Calculated properties

Q: What does HSE06 + SOC give for holes in the valence band of orthorhombic Sc₂TeS₂ (Immm)?
A: The maximum power factor per unit relaxation time (PF/τ) for Seebeck magnitudes ≥ 100 μV/K at 300 K is 3.3 ×10¹⁰ W/(m K² s) and the maximum power factor per unit relaxation time (PF/τ) for Seebeck magnitudes ≥ 100 μV/K at 600 K is 13 ×10¹⁰ W/(m K² s).